Simulation summary

[DFT-PBEsol] SrAu2SnSe3S (#1): mean distance from S to its 2 nearest neighbours = 2.384 Å